Computed values

Crystal & Symmetry & Functional & Remark & Result \\
\hline
trigonal PrCrTeO₆ & No. 163 & r2SCAN+U & - & unit-cell volume 238.1 Å³; number of atoms in the cell 18 \\
Y5Sn4 & Pnma & r2SCAN & - & volume of the conventional unit cell (Z = 4) 1023 Å³ \\
AgAl$_{3}$ & Pm$\bar{3}$m & EAM (force field) & - & unit cell volume 66.79 Å³; number of atoms in the cell 4; volume per atom 16.70 Å³ \\
Zr$_{2}$Ti$_{3}$Ir & R$\bar{3}$m & PBEsol & - & unit cell volume (hexagonal axes) 319.6 Å³; number of atoms in the cell 18; volume per atom 17.76 Å³ \\
Cu2Sb-type MnFeAs & - & r2SCAN & - & volume of the conventional unit cell (Z = 2) 87.90 Å³ \\
ordered In$_{0.5}$Ga$_{0.5}$N & P3m1 & GFN1-xTB (tight binding) & - & unit-cell volume (4 atoms) 59.92 Å³ \\
rock salt zirconium nitride & - & r2SCAN & - & volume of the unit cell (8 atoms) 96.45 Å³ \\
CeCoIn$_{5}$ & P4/mmm & HSE06+D3 & - & cell volume V (7 atoms) 156.5 Å³; volume per atom 22.36 Å³ \\
FeCo$_{2}$Pd$_{2}$ & I4/mmm & MACE-MPA-0 (machine-learned potential) & - & unit-cell volume 132.1 Å³; number of formula units Z 2; volume per atom 13.21 Å³ \\
Mg$_{3}$Zn$_{3}$S$_{4}$Te$_{2}$ & P3m1 & WC & - & cell volume V (12 atoms) 285.2 Å³ \\
YScSb$_{2}$O$_{8}$ & I$\bar{4}$m2 & HISS & - & cell volume V 326.6 Å³; number of atoms in the cell 24 \\
C20H20F6O4PS12 & P-1 & r2SCAN+D3(BJ) & - & unit-cell volume (63 atoms) 736.7 Å³; volume per atom 11.69 Å³ \\
ordered ZnS$_{0.5}$Se$_{0.5}$ & I$\bar{4}$2d & HSE06 & - & volume of the conventional unit cell 344.0 Å³; number of atoms in the cell 16; volume per atom 21.50 Å³ \\
MnCo$_{2}$In$_{3}$ & Cmmm & r2SCAN+rVV10 & - & unit cell volume 217.8 Å³; number of atoms in the cell 12; volume per atom 18.15 Å³ \\
BaBi$_{3}$O$_{5}$Cl & Cm & r2SCAN+rVV10 & - & cell volume 376.6 Å³; number of atoms in the cell 20 \\
Ba2CeSnO6 & P4/mmm & r2SCAN & - & volume of the unit cell 158.5 Å³; number of formula units Z 1 \\
TaAgGa & P4/nmm & r2SCAN+SOC & - & unit cell volume 102.5 Å³; number of formula units Z 2; volume per atom 17.09 Å³ \\
Mg$_{4}$ZnCdS$_{6}$ & C2/m & MACE-MPA-0 (machine-learned potential) & - & unit cell volume (Z = 2) 434.6 Å³ \\
CsRbPdH4 & I-4m2 & SevenNet-l3i5 (machine-learned potential) & - & cell volume V 341.3 Å³; number of atoms in the cell 14 \\
PbV2SnO7 & Ima2 & PBE+U & - & volume of the conventional unit cell (44 atoms) 550.4 Å³ \\
ZnBeO$_{2}$ & P$\bar{4}$m2 & r2SCAN & - & unit cell volume (Z = 1) 36.32 Å³ \\
monoclinic cobalt diantimonide & - & r2SCAN & - & volume of the unit cell 241.0 Å³; number of formula units Z 4; volume per atom 20.08 Å³ \\
Pb2ScTaO6 & P4/mmm & HSE06 & - & unit cell volume 134.1 Å³; number of atoms in the cell 10; volume per atom 13.41 Å³ \\
PbSi$_{5}$ & Fmm2 & r2SCAN & - & cell volume 1158 Å³; number of atoms in the cell 48 \\
PtSeTe & P3m1 & PET-MAD-S 1.6 (machine-learned potential) & doubtful: it relaxed to a cell whose proportions differ from the given one's by over 8% & volume of the conventional unit cell (Z = 1) 72.68 Å³; volume per atom 24.23 Å³ \\
BaPtF6 & R-3m & PBEsol & - & cell volume V (hexagonal axes) 348.9 Å³; number of formula units Z 3; volume per atom 14.54 Å³ \\
CaRuNiGa$_{2}$ & I$\bar{4}$m2 & r2SCAN & - & cell volume V 174.6 Å³; number of atoms in the cell 10 \\
CsK$_{2}$Al$_{3}$Bi$_{3}$H$_{3}$ & R3 & r2SCAN & - & unit cell volume (hexagonal axes, Z = 3) 1004 Å³ \\
CuAgHgSiS$_{4}$ & I$\bar{4}$ & r2SCAN & - & conventional cell volume 331.1 Å³; number of atoms in the cell 16; volume per atom 20.69 Å³ \\
ThCr2Si2-type Co₂PrP₂ & - & r2SCAN & - & unit cell volume (Z = 2) 154.2 Å³; volume per atom 15.42 Å³ \\
SrAlON & I2$_{1}$2$_{1}$2$_{1}$ & r2SCAN+rVV10 & - & volume of the conventional unit cell (16 atoms) 221.3 Å³; volume per atom 13.83 Å³ \\
Ca4SSe3 & Pmmm & r2SCAN & - & unit cell volume 203.0 Å³; number of formula units Z 1; volume per atom 25.37 Å³ \\